Simulation summary

Calculations on Y2Pd2Cu15 [R-3m] with DFT-r2SCAN yield an E_hull of 31 meV atom⁻¹, a cohesive energy of 4.13 eV/atom, a total DOS at the Fermi energy of 0.34 per eV per atom, a band-structure Sommerfeld coefficient γ_band of 15.4 mJ/(mol K²) and a D_calc of 8.57 g/cm3.
Calculations on Fe5Ni6Pd [Cmmm] with DFT-r2SCAN yield an E_hull of 33 meV atom⁻¹, a cohesive energy of 4.70 eV/atom, a total DOS at the Fermi energy of 0.70 per eV per atom, a band-structure Sommerfeld coefficient γ_band of 19.8 mJ/(mol K²) and a D_calc of 8.87 g/cm3.
Calculations on Ni4Cu2Zn3 [C2/m] with DFT-r2SCAN yield an E_hull of 64 meV atom⁻¹, a cohesive energy of 3.53 eV/atom, a total DOS at the Fermi energy of 0.63 per eV per atom, a band-structure Sommerfeld coefficient γ_band of 13.41 mJ/(mol K²) and a D_calc of 9.00 g/cm3.
With r2SCAN+rVV10, we obtain for Rb2AuCdO [P21/m] an E_hull of 78 meV atom⁻¹, a cohesive energy of 2.65 eV/atom, a total DOS at the Fermi energy of 0.20 per eV per atom, a band-structure Sommerfeld coefficient γ_band of 2.30 mJ/(mol K²), a D_calc of 6.08 g/cm3 and a spin-orbit-corrected formation energy per atom of -0.706 eV/atom.
Calculations on YPt2Sn [P21/m] with DFT-r2SCAN yield an E_hull of 31 meV atom⁻¹, a cohesive energy of 5.74 eV/atom, a total DOS at the Fermi energy of 0.36 per eV per atom, a band-structure Sommerfeld coefficient γ_band of 3.40 mJ/(mol K²), a D_calc of 12.25 g/cm3 and a spin-orbit-corrected formation energy per atom of -1.017 eV/atom.
Calculations on V8WMo4 [Cm] with DFT-r2SCAN yield an E_hull of 76 meV atom⁻¹, a cohesive energy of 5.25 eV/atom, a total DOS at the Fermi energy of 0.92 per eV per atom, a band-structure Sommerfeld coefficient γ_band of 28.2 mJ/(mol K²), a D_calc of 8.75 g/cm3 and a spin-orbit-corrected formation energy per atom of -0.029 eV/atom.
With DFT-r2SCAN, we obtain for CaCuN [P4/mmm] an E_hull of 89 meV atom⁻¹, a cohesive energy of 4.16 eV/atom, a total DOS at the Fermi energy of 0.15 per eV per atom, a band-structure Sommerfeld coefficient γ_band of 1.05 mJ/(mol K²) and a D_calc of 4.26 g/cm3.
With r2SCAN+rVV10, we obtain for Hg2GeSe [Pmn21] an E_hull of 42 meV atom⁻¹, a cohesive energy of 2.15 eV/atom, a total DOS at the Fermi energy of 0.15 per eV per atom, a band-structure Sommerfeld coefficient γ_band of 1.36 mJ/(mol K²), a D_calc of 9.22 g/cm3 and a spin-orbit-corrected formation energy per atom of -0.084 eV/atom.
With DFT-r2SCAN, we obtain for Ba2Mg3Ga2 [C2/m] an E_hull of 60 meV atom⁻¹, a cohesive energy of 2.39 eV/atom, a total DOS at the Fermi energy of 0.50 per eV per atom, a band-structure Sommerfeld coefficient γ_band of 8.26 mJ/(mol K²) and a D_calc of 3.88 g/cm3.
Calculations on Pd4AgAu [Cmmm] with DFT-r2SCAN yield an E_hull of 14 meV atom⁻¹, a cohesive energy of 3.84 eV/atom, a total DOS at the Fermi energy of 0.96 per eV per atom, a band-structure Sommerfeld coefficient γ_band of 13.56 mJ/(mol K²), a D_calc of 12.88 g/cm3 and a spin-orbit-corrected formation energy per atom of -0.059 eV/atom.
With DFT-r2SCAN, we obtain for VMoCrMn [F-43m] an E_hull of 148 meV atom⁻¹, a cohesive energy of 4.22 eV/atom, a total DOS at the Fermi energy of 0.64 per eV per atom, a band-structure Sommerfeld coefficient γ_band of 6.08 mJ/(mol K²) and a D_calc of 8.02 g/cm3.
Calculations on Sc4Mo2Sn3C3 [C2/c] with DFT-r2SCAN yield an E_hull of 0.0 meV atom⁻¹, a cohesive energy of 5.61 eV/atom, a total DOS at the Fermi energy of 0.23 per eV per atom, a band-structure Sommerfeld coefficient γ_band of 6.6 mJ/(mol K²), a D_calc of 6.42 g/cm3 and a spin-orbit-corrected formation energy per atom of -0.614 eV/atom.
Calculations on Ir2Zn [P-3m1] with DFT-r2SCAN yield an E_hull of 72 meV atom⁻¹, a cohesive energy of 5.33 eV/atom, a total DOS at the Fermi energy of 0.67 per eV per atom, a band-structure Sommerfeld coefficient γ_band of 4.77 mJ/(mol K²), a D_calc of 17.82 g/cm3 and a spin-orbit-corrected formation energy per atom of -0.093 eV/atom.
With DFT-r2SCAN, we obtain for VPdAu6 [P4/mmm] an E_hull of 58 meV atom⁻¹, a cohesive energy of 3.72 eV/atom, a total DOS at the Fermi energy of 0.58 per eV per atom, a band-structure Sommerfeld coefficient γ_band of 10.96 mJ/(mol K²), a D_calc of 16.39 g/cm3 and a spin-orbit-corrected formation energy per atom of -0.068 eV/atom.
With DFT-r2SCAN, we obtain for TiVCAs [P-6m2] an E_hull of 7 meV atom⁻¹, a cohesive energy of 5.79 eV/atom, a total DOS at the Fermi energy of 0.33 per eV per atom, a band-structure Sommerfeld coefficient γ_band of 3.12 mJ/(mol K²) and a D_calc of 6.19 g/cm3.
Calculations on YSc2PdO [P4/mmm] with DFT-r2SCAN yield an E_hull of 113 meV atom⁻¹, a cohesive energy of 5.41 eV/atom, a total DOS at the Fermi energy of 0.97 per eV per atom, a band-structure Sommerfeld coefficient γ_band of 11.45 mJ/(mol K²) and a D_calc of 5.63 g/cm3.
With DFT-r2SCAN, we obtain for CaLa2Sn [P4/mmm] an E_hull of 82 meV atom⁻¹, a cohesive energy of 3.79 eV/atom, a total DOS at the Fermi energy of 1.01 per eV per atom, a band-structure Sommerfeld coefficient γ_band of 9.52 mJ/(mol K²), a D_calc of 5.64 g/cm3 and a spin-orbit-corrected formation energy per atom of -0.492 eV/atom.
With r2SCAN+rVV10, we obtain for Y4InSe3 [I4/mmm] an E_hull of 0.0 meV atom⁻¹, a cohesive energy of 5.22 eV/atom, a total DOS at the Fermi energy of 0.25 per eV per atom, a band-structure Sommerfeld coefficient γ_band of 4.72 mJ/(mol K²) and a D_calc of 5.82 g/cm3.
With DFT-r2SCAN, we obtain for PtAgAu3 [C2/c] an E_hull of 26 meV atom⁻¹, a cohesive energy of 3.79 eV/atom, a total DOS at the Fermi energy of 0.28 per eV per atom, a band-structure Sommerfeld coefficient γ_band of 3.35 mJ/(mol K²), a D_calc of 17.51 g/cm3 and a spin-orbit-corrected formation energy per atom of -0.018 eV/atom.
With DFT-r2SCAN, we obtain for La2Rh5Zn2Bi [P4/mbm] an E_hull of 58 meV atom⁻¹, a cohesive energy of 4.63 eV/atom, a total DOS at the Fermi energy of 0.37 per eV per atom, a band-structure Sommerfeld coefficient γ_band of 8.7 mJ/(mol K²), a D_calc of 10.33 g/cm3 and a spin-orbit-corrected formation energy per atom of -0.588 eV/atom.
With DFT-r2SCAN, we obtain for Ni2TaGa [P63/mmc] an E_hull of 0.0 meV atom⁻¹, a cohesive energy of 5.43 eV/atom, a total DOS at the Fermi energy of 0.57 per eV per atom, a band-structure Sommerfeld coefficient γ_band of 5.36 mJ/(mol K²), a D_calc of 11.51 g/cm3 and a spin-orbit-corrected formation energy per atom of -0.404 eV/atom.
Calculations on AuAs2 [C2/c] with DFT-r2SCAN yield an E_hull of 5 meV atom⁻¹, a cohesive energy of 3.09 eV/atom, a total DOS at the Fermi energy of 0.39 per eV per atom, a band-structure Sommerfeld coefficient γ_band of 2.73 mJ/(mol K²), a D_calc of 8.78 g/cm3 and a spin-orbit-corrected formation energy per atom of -0.036 eV/atom.
Calculations on YRuRhGa2 [I-4m2] with DFT-r2SCAN yield an E_hull of 24 meV atom⁻¹, a cohesive energy of 5.00 eV/atom, a total DOS at the Fermi energy of 0.25 per eV per atom, a band-structure Sommerfeld coefficient γ_band of 2.90 mJ/(mol K²) and a D_calc of 8.08 g/cm3.
With DFT-r2SCAN, we obtain for CeCuAsH [P-3m1] an E_hull of 0.0 meV atom⁻¹, a cohesive energy of 4.20 eV/atom, a total DOS at the Fermi energy of 0.13 per eV per atom, a band-structure Sommerfeld coefficient γ_band of 1.20 mJ/(mol K²) and a D_calc of 7.11 g/cm3.
Calculations on ScTiN2 [R-3m] with DFT-r2SCAN yield an E_hull of 0.0 meV atom⁻¹, a cohesive energy of 6.64 eV/atom, a total DOS at the Fermi energy of 0.32 per eV per atom, a band-structure Sommerfeld coefficient γ_band of 3.08 mJ/(mol K²) and a D_calc of 4.87 g/cm3.
With DFT-r2SCAN, we obtain for HfZrSbAs [P63mc] an E_hull of 0.0 meV atom⁻¹, a cohesive energy of 5.40 eV/atom, a total DOS at the Fermi energy of 0.26 per eV per atom, a band-structure Sommerfeld coefficient γ_band of 2.40 mJ/(mol K²), a D_calc of 8.79 g/cm3 and a spin-orbit-corrected formation energy per atom of -1.034 eV/atom.
Calculations on Sc4Mo2Al3C3 [C2/c] with DFT-r2SCAN yield an E_hull of 18 meV atom⁻¹, a cohesive energy of 5.63 eV/atom, a total DOS at the Fermi energy of 0.41 per eV per atom, a band-structure Sommerfeld coefficient γ_band of 11.8 mJ/(mol K²) and a D_calc of 4.36 g/cm3.
Calculations on ScCrTe4 [Imma] with r2SCAN+rVV10 yield an E_hull of 124 meV atom⁻¹, a cohesive energy of 3.66 eV/atom, a total DOS at the Fermi energy of 0.36 per eV per atom, a band-structure Sommerfeld coefficient γ_band of 5.10 mJ/(mol K²), a D_calc of 5.92 g/cm3 and a spin-orbit-corrected formation energy per atom of -0.672 eV/atom.
With DFT-r2SCAN, we obtain for Y5MgCo2 [Immm] an E_hull of 147 meV atom⁻¹, a cohesive energy of 3.92 eV/atom, a total DOS at the Fermi energy of 0.79 per eV per atom, a band-structure Sommerfeld coefficient γ_band of 14.80 mJ/(mol K²) and a D_calc of 4.63 g/cm3.
With DFT-r2SCAN, we obtain for Ir2Ga13 [P-1] an E_hull of 92 meV atom⁻¹, a cohesive energy of 3.55 eV/atom, a total DOS at the Fermi energy of 0.22 per eV per atom, a band-structure Sommerfeld coefficient γ_band of 8.0 mJ/(mol K²), a D_calc of 8.16 g/cm3 and a spin-orbit-corrected formation energy per atom of -0.138 eV/atom.
Calculations on BaCu4Al8 [I4/mmm] with DFT-r2SCAN yield an E_hull of 61 meV atom⁻¹, a cohesive energy of 3.77 eV/atom, a total DOS at the Fermi energy of 0.23 per eV per atom, a band-structure Sommerfeld coefficient γ_band of 7.0 mJ/(mol K²) and a D_calc of 4.84 g/cm3.
With DFT-r2SCAN, we obtain for CeEu2Si4 [Immm] an E_hull of 0.0 meV atom⁻¹, a cohesive energy of 4.55 eV/atom, a total DOS at the Fermi energy of 0.71 per eV per atom, a band-structure Sommerfeld coefficient γ_band of 11.69 mJ/(mol K²) and a D_calc of 5.83 g/cm3.